First-principles data

trigonal SnSi<sub>3</sub> [P3m1] | PET-OMAD-S (machine-learned potential) | volume of the unit cell: 92.98 Å³ | number of formula units Z: 1
orthorhombic La<sub>2</sub>Rh<sub>5</sub>B<sub>4</sub> [Fmmm] | DFT-PBE | volume of the unit cell (44 atoms): 634.0 Å³
orthorhombic tridymite (silica) [C222<sub>1</sub>] | DFT (LDA) | volume of the unit cell: 324.0 Å³ | number of atoms in the cell: 24 | volume per atom: 13.50 Å³
triclinic Cu<sub>4</sub>Bi<sub>2</sub>O [P-1] | r2SCAN+rVV10 | volume of the unit cell: 1210 Å³ | number of atoms in the cell: 70
niobium tin carbide MAX phase | r2SCAN, at 300 K with vibrations | volume of the unit cell (Z = 2): 128.4 Å³ | volume per atom: 16.05 Å³
Hf5MoFe4 [P4/mmm] | DFT-r2SCAN | volume of the unit cell (10 atoms): 160.7 Å³
ferrite (iron) | DFT-r2SCAN | volume of the unit cell: 23.83 Å³ | number of atoms in the cell: 2
tetragonal ZrCrN [P4/nmm] | DFT-PBEsol | volume of the unit cell (Z = 2): 71.39 Å³ | volume per atom: 11.90 Å³